DFT results

Crystal  Symmetry  Case  Method  Remark  Result  expt.
rhombohedral Ru2N  R-3m  under an applied pressure of 8 GPa  DFT-PBEsol  -  density of states within about 0.2 eV of the Fermi level 0.985 states/eV per atom; mean Fermi velocity 4.668 10⁵ m/s  -
Sr6RhPt2  P-31m  -  DFT-r2SCAN  -  field gradient Vzz (Sr) -5.16 ×10²¹ V/m²; field gradient's asymmetry (Sr) 0.99; quadrupole coupling size (Sr) 38.1 MHz; highest NQR line (Sr) 5.81 MHz  -
cubic ScHf7O16  Fm-3m  -  r2SCAN0  -  largest atomic moment 0.08 μB; magnetisation 0.05 T  -
hexagonal Zr4ZnC2Sb  P-6m2  -  DFT-r2SCAN  -  calculated band gap 0.00 eV  -
monoclinic Ca2ScSbO6  P2_1/c  fluorine-on-oxygen substitution, crystallographic site 4e, x/a = 0.16, y/b = 0.03, z/c = 0.26  DFT-HSE06  -  transition level above valence band (+1/-1) 4.36 eV; transition level below conduction band (+1/-1) 1.42 eV  -
BaRuZnP  -  (100) film, about 8 Å thick (on the ordered crystal's own axes), with Os for the outermost Ru  DFT (LDA)  -  density of states within about 0.2 eV of the Fermi level 0.563 states/eV per atom  -
orthorhombic NiCu6Zn5  Immm  -  DFT-r2SCAN  -  plasma frequency 7.14 eV; rms Fermi velocity 9.00 ×10⁵ m/s; resistivity times mean free path 9.03 ×10⁻¹⁶ Ω m²; lowest plasma frequency 6.52 eV; highest plasma frequency 7.70 eV; resistivity times mean free path along best axis 7.91 ×10⁻¹⁶ Ω m²  -
Mg6SnO8  Fm-3m  Au substituting for Mg, 1 in 24  DD-RSH-CAM  -  calculated widest gap near the Fermi level 4.392 eV; calculated gap between filled and empty levels 4.392 eV; net spin moment of the cell 1 μB; largest spin moment on one atom 0.592 μB  -
tetragonal BaZn4O5  I4/mcm  -  DFT-r2SCAN  -  volume 15.4 Å³/atom  -
rhombohedral K6PtF12  R-3  -  DFT-r2SCAN  -  energy of formation -2.33 eV/atom  -
rhombohedral Te4O9  R-3  fluorine-on-oxygen substitution, Wyckoff position 18f (0.02, 0.17, 0.26), chemical potentials set by the host's decomposition products  r2SCAN+rVV10 with HSE06 band edges  further charges may be stable  formation energy with Fermi level at valence band top (charge +1) -1.64 eV; formation energy with Fermi level at valence band top (charge -1) 3.52 eV  -
Ir3Ga2Al  P4/mmm  -  DFT-r2SCAN  -  absorption of a small sphere in water (400 to 700 nm) 14 μm²/μm³; absorption of a small sphere in water (700 to 1350 nm) 6.1 μm²/μm³  -
LaPd2Al4  Pnma  -  DFT-r2SCAN  -  electrons per atom (filled shells, La 5d) 2.2; band centre from the Fermi level (filled shells, La 5d) -2.02 eV; electrons per atom (filled shells, La 4f) 0.1; band centre from the Fermi level (filled shells, La 4f) -1.61 eV; electrons per atom (filled shells, Pd 4d) 9.3; band centre from the Fermi level (filled shells, Pd 4d) -4.03 eV  -
Ag2ScBSe4  I-4  -  r2SCAN+rVV10  doubtful: it includes the strain energy of another functional's geometry  energy of formation -0.60 eV/atom  -
Ge  -  substitutional zinc atom  r2SCAN with HSE06 band edges  further charges may be stable  transition level above valence band (-1/-2) 0.26 eV; transition level below conduction band (-1/-2) 0.50 eV  Ge (Fd-3m): defect level above the valence band 0.09 eV (for Zn, acceptor, second level), defect level above the valence band 0.03 eV (for Zn, double acceptor, first level (0/-))
rhombohedral SrAg2Ga  R-3m  +1.6% uniaxial strain parallel to [1-100]  DFT-PBEsol  -  lowest optical phonon at the zone centre (negative if imaginary) 45.54 cm⁻¹  -